Task: estimate the PBEsol+DMFT result for LaPd2 in Fd-3m.
Answer: coefficient of the T-linear term in the electronic heat capacity 1.899 mJ/(mol K²)